Computed values

triclinic Pt6Al7InSi [P1]; DFT (PBEsol); unit cell volume 242.9 Å³; number of formula units Z 1
PtS [P42/mmc]; r2SCANh; conventional cell volume 74.24 Å³; number of formula units Z 2; volume per atom 18.56 Å³
orthorhombic Ba7Ga3O2 [Cmmm]; HSE06 hybrid DFT; volume of the unit cell 762.6 Å³; number of formula units Z 2; volume per atom 31.77 Å³
orthorhombic LaAuOS [Cmme]; DFT (PBEsol); unit cell volume 300.4 Å³; number of atoms in the cell 16